First-principles data

GGA-PBE predicts that a neutral Al vacancy defect in ordered In0.75Al0.25P [Pmm2] (32-atom cell, from the pure elements) has an E_form of 4.9 eV.